ZrPt₆Ag (P4/mmm), biaxially strained by +2.4% in the (001) plane / DFT-r2SCAN / a-axis length 4.095 Å / unit-cell edge length c 7.757 Å / volumetric mass density 17.48 g/cc / average nearest-neighbor distance ⟨dNN⟩ 2.816 Å / distance from platinum to the closest atom in its first coordination shell 2.812 Å / maximum first-shell Pt–neighbour separation r_max 2.896 Å
Ag2Cu4Al (R3m) / DFT-PBEsol / lowest optical-branch frequency at the BZ center (negative for an imaginary mode) 44.65 cm^-1
CaRhP(210) surface (P2₁3) / DFT-r2SCAN / vacuum work function 3.76 eV
InGeTaS₅ (P1̄) / r2SCAN shifted to the HSE06 gap / theoretical energy difference ΔE (absorption onset minus band gap) 0.53 eV / threshold energy for direct absorption of 10 per micrometer 1.80 eV / direct optical absorption coefficient α at λ = 589 nm 16 per μm / ideal PCE at 0.5 μm absorber thickness (direct transitions only) 17.0 %
SrIr₂P₂(101̄1) surface (P3₂21), top layer P, then Ir, from the bulk band edges / DFT-r2SCAN / E_vac − E_CBM 3.83 eV
CaPdGa₂Ge (Imm2) / DFT-r2SCAN / imaginary part of the dielectric constant due to interband transitions at 3 eV 16 / imaginary part of the dielectric constant due to interband transitions at 5 eV 7.4
PbMgSnSe3 (Imm2) / DFT-r2SCAN / lowest optical-branch frequency at the BZ center (negative for an imaginary mode) -57.50 cm^-1
LiTiF5 (C2/c), interstitial H / r2SCAN with HSE06 band edges / ZPL energy for hole capture by the 0 charge state 5.27 eV / relaxation energy E_rel (hole capture, initial charge 0) 0.82 eV / mean phonon energy of the q → q + 1 hole-capture transition with q = 0 77 meV / lower limit on the Huang–Rhys factor for hole capture by a center of charge 0 10.6 / classical activation barrier to radiationless hole capture at a centre of charge 0 6.06 eV / emission peak energy for radiative hole capture in charge state 0 4.46 eV